When AlSiAsS [P3m1] is calculated with hybrid DFT (HSE06), the theoretical minimum direct energy gap is 2.71 eV and the theoretical SOC-corrected band gap is 1.75 eV.